DFT results

According to r²SCAN, Ta2MoSi (P4_2/n) has a net moment per formula unit of 0.00 μB.
At the GGA-PBE level, Ce3Co11B4 (P6/mmm) shows a total spin moment of 4.18 μB per formula unit.
According to r²SCAN, KTlSiSe3 (C2/m) has a total spin moment per formula unit of 0.00 μB.
At the r²SCAN level, Sc3PdO (Pm-3m) (remark: the magnetic order is undecided) shows a net magnetic moment of 1.33 μB per formula unit.
According to r²SCAN, Cs2PdBi2 (Cmcm) has a total magnetic moment per formula unit of 0.00 μB.
According to r²SCAN, BaLa2O4 (R-3m) has a total magnetic moment per formula unit of 0.00 μB.
At the GGA-PBE level, L21 Fe2CoGa shows a net moment of 6.17 μB/formula unit.
According to GGA-PBE, CsBaNbSe4 (P2_1/m) has a net magnetic moment of 0.00 μB/formula unit.
According to GGA-PBE, Mn3SnN (Pm-3m) (remark: other calculations of this phase find no net moment) has a magnetic moment of 2.94 μB per formula unit.
According to SCAN, SrCuF4 (I4/mcm) (remark: other calculations of this phase find no net moment) has a total magnetic moment per formula unit of 1.04 μB.
At the TASK level, LuVCo4 (F-43m) (remark: another spin order may be lower) shows a net magnetic moment of 8.43 μB per formula unit.
At the r²SCAN level, Sc2Tc (I4/mmm) shows a magnetic moment of 0.00 μB per formula unit.